First-principles data

LiZrIrSn (F-43m) was studied in r2SCAN meta-GGA, where its unit cell volume (16 atoms) equals 281.8 Å³ and its volume per atom equals 17.61 Å³.
titanium(IV) oxide (TiO2) (#15) was studied in DFT (PBEsol), where its unit cell volume equals 677.1 Å³, its number of atoms in the cell equals 36 and its volume per atom equals 18.81 Å³.
Bi4TeSeS (#11) was studied in rev-vdW-DF2, where its unit cell volume (Z = 2) equals 438.0 Å³.
RuPt4Ni3Si4 (Pm) was studied in DFT (PBEsol), where its unit cell volume equals 153.0 Å³ and its number of formula units Z equals 1.
MoSnO4F2 (#47) was studied in WC, where its unit cell volume (Z = 1) equals 123.6 Å³ and its volume per atom equals 15.45 Å³.
Within PET-OMAD-S (machine-learned potential), rhombohedral elemental antimony is found to have a unit cell volume (hexagonal axes, 6 atoms) of 178.6 Å³ and a volume per atom of 29.77 Å³.
GaLa3Se6 (#36) was studied in r2SCAN+rVV10, where its unit cell volume (40 atoms) equals 1169 Å³ and its volume per atom equals 29.22 Å³.
V3CoIr2 (C2/m) was studied in vdW-DF3-opt2, where its unit cell volume (Z = 2) equals 155.4 Å³.
Within MACE-MPA-0 (machine-learned potential), BiIrBa2O6 (#2) is found to have a unit cell volume (Z = 1) of 158.0 Å³.
BaCaTiO4 (P21/m) was studied in DFT (PBE), where its unit cell volume equals 242.5 Å³, its number of formula units Z equals 2 and its volume per atom equals 17.32 Å³.
AuHf2 (#139) was studied in DFT-LDA, where its unit cell volume equals 115.6 Å³ and its number of atoms in the cell equals 6.
Zn5STe4 (#82) was studied in SG4, where its unit cell volume equals 517.5 Å³, its number of formula units Z equals 2 and its volume per atom equals 25.87 Å³.
Within AM05, GaIn5P3Sb3 (#156) is found to have a unit cell volume (Z = 1) of 349.6 Å³.
Within SevenNet-0 (machine-learned potential), Ni2CoSi6 (#71) is found to have a unit cell volume (18 atoms) of 237.6 Å³.
Within PET-MAD-S 1.6 (machine-learned potential), Zn3CaO4 (#160) is found to have a unit cell volume (hexagonal axes, Z = 3) of 313.6 Å³.
CoRhFe2 (#225) was studied in DFT (PBEsol), where its unit cell volume equals 193.1 Å³ and its number of atoms in the cell equals 16.
Within r2SCAN meta-GGA, FeCaLiN2 (#12) is found to have a unit cell volume (20 atoms) of 274.4 Å³.
Within SevenNet-l3i5 (machine-learned potential), NiCr3Sb4 (#164) is found to have a unit cell volume of 159.8 Å³ and a number of formula units Z of 1.
B3 calcium monoselenide was studied in DFT (PBEsol), where its unit cell volume (Z = 4) equals 275.7 Å³.
CdPd5Sb (#123) was studied in r2SCAN meta-GGA, where its unit cell volume (Z = 1) equals 121.2 Å³.
Ni2GaBi (Pmc21) was studied in DFT (PBEsol), where its unit cell volume equals 126.9 Å³ and its number of atoms in the cell equals 8.
Within DFT (PBEsol), anti-K2NiF4-type Bi2Ca4O is found to have a unit cell volume (Z = 2) of 360.5 Å³.
Within DFT-LDA, LaY5Nb2O14 (C2/m) is found to have a unit cell volume (44 atoms) of 555.9 Å³ and a volume per atom of 12.63 Å³.
Within r2SCAN+rVV10, lithium metaborate (LiBO2) (#13) is found to have a unit cell volume (16 atoms) of 149.4 Å³.